VMnRuRh (space group F-43m, #216) by r²SCAN -> cell volume V (Z = 4) 217.9 Å³, volume per atom 13.62 Å³
Ta5AlC2 (space group P-6m2, #187) by PET-OMAD-S (machine-learned potential) -> unit-cell volume (Z = 1) 116.0 Å³, volume per atom 14.50 Å³
Ga2InBi3 (space group P-3m1, #164) by PBEsol -> unit-cell volume (6 atoms) 157.0 Å³
Ga3ScO6 (space group Cm, #8) by GFN1-xTB (tight binding) -> cell volume (Z = 2) 206.7 Å³
SrZnI4 (space group I41/a) by HSEsol -> unit cell volume (Z = 4) 882.7 Å³, volume per atom 36.78 Å³
CsAu2Ga (space group R-3m, #166) by r²SCAN -> unit cell volume (hexagonal axes) 359.2 Å³, number of atoms in the cell 12
La2Ni2Se5 (space group C2, #5) by r²SCAN+rVV10 -> cell volume V 2352 Å³, number of formula units Z 12, volume per atom 21.78 Å³
Fr2PbO2 (space group P-1) by r²SCAN -> cell volume V 614.6 Å³, number of atoms in the cell 20
CdHg6SeTe2S4 (space group Cm) by PBEsol -> cell volume (Z = 2) 786.8 Å³
NaTiSe2 (space group R-3m, #166) by r²SCAN+rVV10 -> volume of the unit cell (hexagonal axes) 250.4 Å³, number of atoms in the cell 12, volume per atom 20.87 Å³
lanthanum oxyselenide (La2O2Se) (space group P-3m1, #164) by r²SCAN -> volume of the conventional unit cell (5 atoms) 103.7 Å³, volume per atom 20.75 Å³
diamond cubic elemental silicon (space group Fd-3m, #227) by r²SCAN -> cell volume V 161.0 Å³, number of atoms in the cell 8
LaScMn6Rh6P8 (space group P-6m2, #187) by PBEsol -> conventional cell volume (22 atoms) 284.8 Å³
PtIn (space group P6_3/mmc, #194) by r²SCAN -> cell volume V (Z = 2) 81.32 Å³
AlInO2Cl2 (space group Pmm2, #25) by vdW-DF3-opt1 -> volume of the conventional unit cell 102.3 Å³, number of formula units Z 1
NiAs-type MgS (space group P63/mmc) by r²SCAN+rVV10 -> cell volume V 70.20 Å³, number of formula units Z 2
LiBTiO4 (space group I-4) by r²SCAN -> cell volume V 150.5 Å³, number of atoms in the cell 14
FrFe2Cl7 (space group P2_1/m, #11) by r²SCAN+U -> unit cell volume (20 atoms) 560.4 Å³, volume per atom 28.02 Å³
β-niobium subnitride by r²SCAN -> cell volume V 121.2 Å³, number of formula units Z 3
scheelite-type scandium orthovanadate by r²SCAN+rVV10 -> unit cell volume 247.7 Å³, number of atoms in the cell 24, volume per atom 10.32 Å³
Fe2Co5Ge (space group Pbam, #55) by r²SCAN -> volume of the unit cell 182.1 Å³, number of formula units Z 2
antiperovskite Mn3GaC (space group Pm-3m, #221) by PET-OMat-S (machine-learned potential) -> unit cell volume (5 atoms) 54.98 Å³
YIn3O3 (space group P2_1/m, #11) by r²SCAN -> volume of the unit cell 273.6 Å³, number of atoms in the cell 14
RhCoP (space group P4/nmm) by SOGGA -> cell volume 68.81 Å³, number of formula units Z 2